Calculated properties

Q: What does rev-vdW-DF2 give for GaAlSc2 (P4/mmm)?
A: The volume is 19 Å3/atom.

Q: What does DFT-r2SCAN give for δ-MoN (P63mc)?
A: The calculated density is 9.09 g/cm3.
When MoN (hexagonal) is measured, the density is 9.18 g/cm³ (theoretical (full) density).

Task: estimate the DFT-r2SCAN result for the (0001) surface of Au3In3Sn (R-3) (11.3 Å film).
Answer: mean distance to the closest neighbouring atom 2.779 angstrom, vertical distance between the film's topmost and bottommost nuclei 9.310 angstrom and minimum nearest-neighbour distance 2.754 angstrom

Q: What does r2SCAN+rVV10 give for MnS2 (P-3m1)?
A: The average on-site harmonic force constant for manganese is 196 N/m and the average on-site harmonic force constant for sulfur is 141 N/m.

Task: estimate the r2SCAN+rVV10 result for Sc2S3-type Yb2Se3.
Answer: imaginary part of the interband dielectric function at 0.5 eV 28, imaginary part of the interband dielectric function at 0.75 eV 16, imaginary part of the interband dielectric function at 1 eV 9.4, imaginary part of the interband dielectric function at 1.25 eV 5.3 and imaginary part of the interband dielectric function at 1.5 eV 3.2

Task: estimate the r2SCAN shifted to the HSE06 gap result for HgCs2B9Se9 (P-1).
Answer: static index of refraction (electronic only) 2.10, electronic contribution to the dielectric constant 4.39, refractive index at 589 nm 2.20, long-wavelength Δn 0.176, birefringence at a wavelength of 589 nm 0.224 and Abbe's number 12

Task: estimate the r2SCAN with HSE06 band edges result for a crystalline W3TaN4/a-HfO2 stack, with 4.5 O/nm² at the interface (remark: a learned potential made the glass; doubtful).
Answer: hole Schottky barrier 3.39 eV

Q: What does DFT-r2SCAN give for Pd3BaAsP (Cmcm)?
A: The formation enthalpy is -0.7 eV/atom.

Task: estimate the DFT-r2SCAN result for BaIr2Si2 (Fddd).
Answer: nearest-neighbour Ir–Si distance 2.36 angstrom and nearest-neighbour Ba–Si distance 3.35 angstrom

Q: What does r2SCAN+U give for GaFeAg2O4 (P-3m1)?
A: The Curie–Weiss temperature is -24 K.

Task: estimate the DFT-r2SCAN result for Sr2GaCmO5 (Fmmm).
Answer: electron effective mass along c 0.42 m₀, electron m* (∥ b) 0.51 m₀ and electron effective mass along a 0.54 m₀

Task: estimate the DFT-r2SCAN result for ZnBaOSe (P6_3mc).
Answer: nearest-neighbour Zn–O distance 1.89 angstrom, nearest-neighbour Ba–O distance 2.54 angstrom and nearest-neighbour Zn–Se distance 2.56 angstrom

Task: estimate the r2SCAN with spin–orbit coupling result for Ba2Ge (Pnma) (remark: The undoped crystal's own electrons and holes change the coefficient by 10 μV/K or more up to 10¹⁸ per cm³ at 300 K, up to 10¹⁹ at 600 K and up to 10²⁰ at 900 K, and the second set's often at heavier doping and lower temperature too. Those values, of which some even have their sign reversed, hang on the gap, and on giving electrons and holes the same relaxation time. r2SCAN usually makes a gap too narrow. HSE06 gives these bands a gap of 0.33 eV).
Answer: conductivity-to-relaxation-time ratio (undoped, a direction, 300 K) 0.025 ×10¹⁸ per Ω m s, conductivity-to-relaxation-time ratio (undoped, a direction, 600 K) 0.38 ×10¹⁸ per Ω m s, conductivity-to-relaxation-time ratio (undoped, a direction, 900 K) 1.3 ×10¹⁸ per Ω m s, σbb/τ at zero doping and T = 300 K 0.053 ×10¹⁸ per Ω m s, σbb/τ at zero doping and T = 600 K 0.78 ×10¹⁸ per Ω m s and σbb/τ at zero doping and T = 900 K 2.4 ×10¹⁸ per Ω m s

Q: What does DFT-r2SCAN give for Ni2In/AlGaSb2(001)?
A: The interfacial energy is 0.26 J/m^2.

Task: estimate the DFT-r2SCAN result for Zn2Ca (P6_3/mmc).
Answer: root-mean-square Fermi velocity 0.64 ×10⁶ m/s, ħω_ln 13 meV, Allen–Dynes root-mean-square phonon frequency ω2 15 meV, product λ⟨ω²⟩ of electron-phonon coupling strength and mean-square phonon energy 93 meV², median phonon energy weighted by α²F(ω)/ω 13 meV and high-energy cut-off of the phonon spectrum 27 meV

Task: estimate the DFT-r2SCAN result for the (102) surface of chalcopyrite AlAgS2 (S termination above Ag2Al2S2, from the bulk band edges).
Answer: valence band maximum below the vacuum level 6.4 eV

Q: What does DFT-r2SCAN give for Al4Sc2Sr6O15 (C2)?
A: The electronic contribution to the dielectric constant is 3.38, the ionic contribution to the dielectric constant is 12.6, the optical refractive index is 1.84, the birefringence magnitude is 0.012, the reflectance in the transparent region below the gap is 0.087 and the electronic part of the polarisability (αel) is 38.6 Å³ per formula unit.

Q: What does DFT-r2SCAN give for AgBa8 (I4/mmm)?
A: The g(EF) is 0.75 per eV per atom.

Q: What does DFT-r2SCAN give for Li6NI3 (I4/m)?
A: The electric field gradient Vzz at N is -0.57 ×10²¹ V/m², the N NQCC (absolute value) is 0.282 MHz and the position of the highest-frequency peak in the nitrogen NQR spectrum is 0.211 MHz.

Q: What does r2SCAN+U give for CrSbPoO6 (P-31c)?
A: The convex hull distance ΔE_hull is 17 meV per atom, the calculated density is 7.18 g/cm3 and the heat of formation with spin-orbit effects included is -1.624 eV/atom.

Q: What does DFT-r2SCAN give for Fe2Ni3Pt (C2/m)?
A: The g(EF) is 0.72 per eV per atom.

Q: What does r2SCAN+rVV10 give for a film of TiN(001) on Mg-terminated KMgF3(001) (cubic perovskite structure) (remark: this method failed a lab check: a work of adhesion's change between two substrates)?
A: The W_sep is 0.62 J/m^2, the Wad (capped at 2γ_metal) is 0.62 J/m^2 and the angle of contact is 131 degrees.

Task: estimate the DFT-r2SCAN result for Y2Mo3Ge4 (Pnma).
Answer: average Bader volume per Y atom 14.7 Å^3, average Bader volume per Mo atom 17.2 Å^3 and average Bader volume per Ge atom 19.6 Å^3

Q: What does DFT-HSE06 give for GaCu3Ti2 (P4/mmm)?
A: The volume is 14 Å3/atom.